Computed values

- NaBiHf₂O₆ [R3], P-for-O substitution (2-fold site), 1 of 18 replaced: DFT-PBEsol substitutional energy 6.09 eV
- ScTa₆C₃S₆ [C2/m]: DFT-r2SCAN 3d-projected electron count per Sc site in the occupied bands 1.7, 5d-projected electron count per Ta site in the occupied bands 3.8, 2p-projected electron count per C site in the occupied bands 3.4, centroid of the occupied C 2p PDOS (EF = 0) -5.24 eV, 3p-projected electron count per S site in the occupied bands 4.6, centroid of the occupied S 3p PDOS (EF = 0) -4.51 eV
- Ba₂Pt₆SnP [C2/m]: DFT-r2SCAN 5p-projected electron count per Ba site in the occupied bands 6.0, centroid of the occupied Ba 5p PDOS (EF = 0) -13.46 eV, 5d-projected electron count per Pt site in the occupied bands 9.1, centroid of the occupied Pt 5d PDOS (EF = 0) -3.21 eV, 5s-projected electron count per Sn site in the occupied bands 1.4, centroid of the occupied Sn 5s PDOS (EF = 0) -8.57 eV
- perovskite CaNbO₃: DFT-r2SCAN ΔSC 0.024 meV, London length λL 56 nm, SC coherence length (ξ) 3200 nm, Sommerfeld constant γ including the electron-phonon factor (1 + λ) 5.1 mJ/(K² mol of formula units), N(EF) for both spins 0.32 per eV per atom, free-carrier plasma frequency 4.1 eV